Calculations on Pt on Sm's site in BaSm2PtO5 (P4/mbm) (in the growth that favours it most) with r2SCAN with HSE06 band edges yield a formation energy with Fermi level in mid gap of 1.78 eV.

Calculations on Mg on Ga's site in InGa7As8 (F-43m) (site 4b at 0.5 0.5 0.5, in the growth that favours it most) with r2SCAN with HSE06 band edges yield a formation energy with Fermi level in mid gap of 0.33 eV.

With r2SCAN+rVV10 with HSE06 band edges, we obtain for Ba vacancy in BaCaTe4 (P4/nbm) (in the growth that favours it most) (remark: further charges may be stable) a formation energy with Fermi level in mid gap of -0.14 eV.

Calculations on a N-for-O substitution in orthorhombic CaBi2Ta2O9 (8b position, fractional coordinates 0.09, 0.45, 0.15, optimal growth conditions for forming the defect) with r2SCAN with HSE06 band edges yield a formation energy with Fermi level in mid gap of 3.10 eV.

With r2SCAN with HSE06 band edges, we obtain for a Ge vacancy in Ca2Ge7O16 (P-4b2) (Wyckoff position 2d (0, 0.5, 0.5), growth conditions most favorable for the defect) (remark: further charges may be stable) a formation energy with Fermi level in mid gap of 4.30 eV.

With r2SCAN with HSE06 band edges, we obtain for H in an interstitial position in beta-AgBiSe2 (in the growth environment that most promotes this defect) a formation energy with Fermi level in mid gap of 1.46 eV.

Calculations on a F-for-O substitution in CaO2 (C2/c) (μi fixed by the host's decomposition phases) with r2SCAN with HSE06 band edges yield a formation energy with Fermi level in mid gap of 0.65 eV.

Calculations on interstitial Bi in Bi7Nb3O18 (P1) (in the growth that favours it most) with r2SCAN with HSE06 band edges (remark: further charges may be stable) yield a formation energy with Fermi level in mid gap of 0.91 eV.

Calculations on O vacancy in Sn(IO3)4 (P-1) (site 2i at 0.27 0.14 0.55, in equilibrium with the phases into which the crystal would decompose) with r2SCAN+rVV10 with HSE06 band edges (remark: further charges may be stable) yield a formation energy with Fermi level in mid gap of 1.77 eV.

Calculations on an Al-for-Ge substitution in Be2GeSiP4 (I-4) (in the growth environment that most promotes this defect) with r2SCAN with HSE06 band edges yield a formation energy with Fermi level in mid gap of 0.32 eV.

Calculations on an Al-for-Zn substitution in 10H-ZnS (P6_3mc) (lattice site 2a (0 0 0.2), growth environment most favourable for its incorporation) with r2SCAN with HSE06 band edges yield a formation energy with Fermi level in mid gap of -0.35 eV.

Calculations on antisite vanadium on the Zn sublattice in AgZnVO4 (I-4) (μi fixed by the host's decomposition phases) with r2SCAN with HSE06 band edges (remark: further charges may be stable) yield a formation energy with Fermi level in mid gap of 2.90 eV.